## BaLuCuSe$_2$S in #63
r2SCAN with spin–orbit coupling results
energy separation between the VBM and the split-off band: 0.13 eV
spin splitting of the valence band: 0.00 meV
valence-band spin-splitting coefficient α: 0.00 eV Å
spin-orbit-induced spin splitting in the conduction band: 0.00 meV
conduction-band spin-splitting constant α: 0.00 eV Å

## Li$_2$ZrS$_3$ in #12
r2SCAN with spin–orbit coupling results
energy separation between the VBM and the split-off band: 0.11 eV
spin splitting of the valence band: 0.00 meV
valence-band spin-splitting coefficient α: 0.00 eV Å
spin-orbit-induced spin splitting in the conduction band: 0.00 meV
conduction-band spin-splitting constant α: 0.00 eV Å

## Cu$_2$HgSiSe$_4$ in #121
r2SCAN with spin–orbit coupling results
energy separation between the VBM and the split-off band: 0.11 eV
spin splitting of the valence band: 2 meV
valence-band spin-splitting coefficient α: 0.18 eV Å
spin-orbit-induced spin splitting in the conduction band: 0.00 meV
conduction-band spin-splitting constant α: 0.22 eV Å

## MoSeI in #216
r2SCAN with spin–orbit coupling results
energy separation between the VBM and the split-off band: 0.027 eV
spin splitting of the valence band: 5 meV
spin-orbit-induced spin splitting in the conduction band: 0.00 meV